When orthorhombic HfSi in Cmcm is calculated with PET-OMat-S (machine-learned potential), the unit cell volume (8 atoms) is 160.7 Å³.

When HfSiC2 in Pmc21 is calculated with PET-OMat-S (machine-learned potential), the volume of the unit cell (8 atoms) is 102.3 Å³.

We ran vdW-DF3-opt1 on Y2ZnSi in C2/m and found that its unit cell volume (Z = 2) is 169.4 Å³ and its volume per atom is 21.18 Å³.

When orthorhombic CuHg$_2$P in Cmcm is calculated with PET-OMat-S (machine-learned potential) (remark: doubtful: it relaxed to a cell whose proportions differ from the given one's by over 8%), the unit cell volume (Z = 4) is 332.8 Å³.

We ran r2SCAN+rVV10 on trigonal BiCaTlCl$_6$ in P$\bar{3}$1c and found that its unit cell volume (18 atoms) is 573.8 Å³.

When Au6Ag5Sn in C2/m is calculated with DFT-r2SCAN, the unit cell volume is 428.8 Å³ and the number of formula units Z is 2.

When cubic Sn$_4$Ge$_3$C in P$\bar{4}$3m is calculated with DFT-PBE, the unit-cell volume (Z = 1) is 208.1 Å³.

When tetragonal MnVCaP$_2$ in I$\bar{4}$m2 is calculated with DFT-r2SCAN (remark: doubtful: it relaxed to a cell whose proportions differ from the given one's by over 8%), the unit cell volume is 177.1 Å³ and the number of formula units Z is 2.